DFT results

monoclinic ordered Hf$_2$IrPdSnSb$_{0.5}$As$_{0.5}$(111) surface (C2, #5) by r2SCAN (remark: may be polar) -> surface formation energy 1.77 J/m^2